compound; symmetry; method; magnetic moment [μB/formula unit]
K2ZnSiTe4; I-42m; HSE06 hybrid DFT; 0.00